Simulation summary

PBEsol+DMFT run on Ta2Pd [I4/mcm] finished: maximum dynamically screened moment of a d shell in the paramagnetic state = 0.023 μ_B, maximum equal-time d-shell moment = 0.892 μ_B, m*/m_band = 1.004